DFT-r2SCAN predicts that Co2RhW in Cmcm has a resistivity times mean free path along worst axis of 21.2 ×10⁻¹⁶ Ω m².
DFT-r2SCAN gives B2LaNiRu in I-4m2 a resistivity times mean free path along worst axis of 20.2 ×10⁻¹⁶ Ω m².
DFT-r2SCAN gives CuTiZr4 in P4/mmm a resistivity times mean free path along worst axis of 17.5 ×10⁻¹⁶ Ω m².
DFT-r2SCAN predicts that CoFe2Ir5 in I4/mmm has a resistivity times mean free path along worst axis of 12.2 ×10⁻¹⁶ Ω m².